Calculated properties

Task: estimate the r2SCAN meta-GGA result for Zr6IrIn2 (P-62m).
Answer: net spin moment (with spin-orbit coupling) 0.99 μB per formula unit

Task: estimate the r2SCAN meta-GGA result for PrRuSn (Pnma).
Answer: volume 22.9 Å³ per atom

Task: estimate the r2SCAN meta-GGA result for tetragonal Ca3ZnZr2Ti2O12 (No. 77).
Answer: volume 11.7 Å³ per atom

Task: estimate the GGA-PBEsol result for Ca2VAsO7 (Cm) (-0.5% uniaxial strain along [100]).
Answer: lowest optical phonon at the zone centre (negative if imaginary) 103.5 cm⁻¹, mean electronic relative permittivity 3.412 and long-wavelength refractive index (mean over directions) 1.847

Task: estimate the r²SCAN with the coupling to phonons result for orthorhombic Sr3In2Ge (No. 63).
Answer: Sommerfeld coefficient γ in r2SCAN, with any correction for spin-orbit coupling 7.47 mJ/(mol K²)

Q: What does GGA-PBEsol give for trigonal Ag2Si3 (No. 164) (at the lattice parameters of Pt2Si3)?
A: The density of states within about 0.2 eV of the Fermi level is 0.369 states/eV per atom.

Task: estimate the r2SCAN meta-GGA result for orthorhombic Y3Ag2Zn9 (No. 71).
Answer: colour CIELAB (L*) 82, colour CIELAB (a*) 2, colour CIELAB (b*) 5 and colour CIELAB (C*) 6

Task: estimate the r2SCAN meta-GGA result for Cu2GaVS4 (I-4) (remark: doubtful).
Answer: hole mass (harmonic mean over directions) 1.130 m_e

Task: estimate the HSE06 hybrid DFT result for monoclinic Tl2LuSc5Te10 (No. 6) (temperature: 300).
Answer: lattice thermal conductivity along c at 300 K by the Boltzmann equation in HSE06 0.22 W/(m K)

Task: estimate the r2SCAN meta-GGA result for delafossite copper scandium oxide (No. 166).
Answer: field gradient Vzz (Cu) -8.52 ×10²¹ V/m², field gradient's asymmetry (Cu) 0.00, quadrupole coupling size (Cu) 45.3 MHz, highest NQR line (Cu) 22.7 MHz, field gradient Vzz (Sc) 3.80 ×10²¹ V/m² and field gradient's asymmetry (Sc) 0.00

Task: estimate the DD-RSH-CAM result for a H interstitial (H(i)) in monoclinic ordered Sc2Se0.5S2.5 (No. 12).
Answer: transition level above valence band (+1/0) 1.26 eV and transition level below conduction band (+1/0) 0.02 eV

Task: estimate the PET-OMAD-S (machine-learned potential) result for Sb at the Sn position (SbSn) (site 2 of 4) in triclinic Si6CSn4Ge (No. 1) (site fraction 1/12).
Answer: substitution energy 0.30 eV

Q: What does r2SCAN meta-GGA give for orthorhombic Gd2Co2Hg (No. 65)?
A: The calculated band gap with spin-orbit coupling is 0.00 eV.

Task: estimate the rVV10 result for trigonal NbPt2SSe5 (No. 156).
Answer: lowest optical phonon at the zone centre (negative if imaginary) 23.61 cm⁻¹

Q: What does r2SCAN meta-GGA give for tetragonal Sr2CuAg3Sn4 (No. 115)?
A: The plasma frequency is 5.26 eV, the rms Fermi velocity is 8.18 ×10⁵ m/s, the resistivity times mean free path is 14.9 ×10⁻¹⁶ Ω m², the lowest plasma frequency is 4.44 eV, the highest plasma frequency is 5.62 eV and the resistivity times mean free path along best axis is 13.0 ×10⁻¹⁶ Ω m².

Task: estimate the DFT-LDA result for monoclinic PdPt3Si4 (No. 8).
Answer: calculated band gap 0.00 eV

Q: What does r²SCAN and r²SCAN+rVV10 give for monoclinic Rb3SmP2S8 (No. 4)?
A: The highest polar longitudinal frequency is 627 cm-1.

Q: What does r2SCAN meta-GGA give for triclinic BaGa3SbO5 (No. 2)?
A: The net magnetic moment is 0.00 μB per atom.

Task: estimate the r²SCAN+U result for orthorhombic Ca8Cr7NbO32 (No. 23).
Answer: density 3.22 g/cm³ and energy above competing phases 46 meV/atom

Task: estimate the r²SCAN+U result for triclinic NaFe2(HPO4)(PO4) (No. 2).
Answer: Curie Weiss temperature -17 K

Q: What does r²SCAN+rVV10 give for TaNi3(010) deposited on BAs(110) (remark: this method failed a lab check: work of separation)?
A: The work of separation is 3.38 J/m².

Q: What does r2SCAN meta-GGA give for Ta3W (R-3m)?
A: The resistivity times mean free path along worst axis is 5.85 ×10⁻¹⁶ Ω m².

Task: estimate the HSE06 hybrid DFT result for tetragonal NaPuF4 (No. 123).
Answer: calculated least direct gap 3.62 eV

Task: estimate the r2SCAN meta-GGA result for substitutional Mn on the Ga or In site at the In0.25Ga0.75As/GaAs(001) heterointerface (1.56×10¹⁴/cm²).
Answer: segregation energy (from the interior of GaAs) -0.24 eV, segregation energy (from the interior of In0.25Ga0.75As) 0.02 eV and partition energy (inside In0.25Ga0.75As less inside GaAs) -0.26 eV

Task: estimate the r²SCAN+rVV10 result for C12H10O2 (P-1).
Answer: bulk modulus 14 GPa

Task: estimate the r2SCAN meta-GGA result for cubic Ra2YbBiO6 (No. 225).
Answer: electron density of states mass 5.0 m_e, effective density of conduction states at 300 K 2.8e+20 per cm³, distance to the next conduction band of its spin 1.27 eV, hole mass 3.7 m_e, hole density of states mass 5.1 m_e and effective density of valence states at 300 K 2.9e+20 per cm³

Q: What does r2SCAN meta-GGA give for trigonal K2AlF6 (No. 164)?
A: The site moments (F) is 0.16 μB.

Q: What does r²SCAN+rVV10 give for cubic potassium hexachlorotechnetate (No. 225) (remark: has imaginary modes; without LO-TO splitting)?
A: The highest zone-center phonon frequency is 346 cm⁻¹.

Task: estimate the r2SCAN meta-GGA result for monoclinic CaBi2O5 (No. 15).
Answer: volume 17.2 Å³ per atom

Q: What does HSE06 hybrid DFT give for monoclinic potassium ditellurite (No. 14)?
A: The calculated least direct gap is 4.76 eV, the calculated band gap with spin-orbit coupling is 4.61 eV and the calculated least direct gap with spin-orbit coupling is 4.74 eV.

Task: estimate the r²SCAN with HSE06's shift result for amorphous Y81Ti19 oxide (remark: a learned potential made the glass).
Answer: calculated Tauc gap 4.755 eV and refractive index at 633 nm 2.047

Q: What does HSE06 hybrid DFT give for triclinic Ag2CrBr6 (No. 2)?
A: The calculated gap of one spin is 3.82 eV.